Simulation summary

r2SCAN+rVV10 run on Ba2Sr2O(O2)3 in Pmma, #51, (010) slab (remark: from the mean of two faces 1.0 eV apart; about 0.8 eV more on a face of like energy; a learned potential puts a cut that couldn't be used 0.12 J/m² lower; the crystal distorts in a learned potential) finished: surface semilocal ionisation energy = 3.60 eV, surface semilocal electron affinity = 0.16 eV
r2SCAN+rVV10 run on Tl2HgCdInTa3O14 in C2/c, #15, (010) slab (remark: from the mean of two faces 0.6 eV apart; a learned potential puts a cut that couldn't be used 0.15 J/m² lower) finished: surface semilocal ionisation energy = 7.54 eV, surface semilocal electron affinity = 6.20 eV